r²SCAN run on B4MoTi (Immm, No. 71) finished: Drude plasma energy ħΩ_p = 6.29 eV, root mean square (RMS) electron velocity on the Fermi surface = 6.59 ×10⁵ m/s, ρ·λ = 8.46 ×10⁻¹⁶ Ω m², minimum plasma energy ħω_p = 5.57 eV, largest intraband plasma frequency = 6.71 eV, ρλ along the most favorable axis = 7.24 ×10⁻¹⁶ Ω m²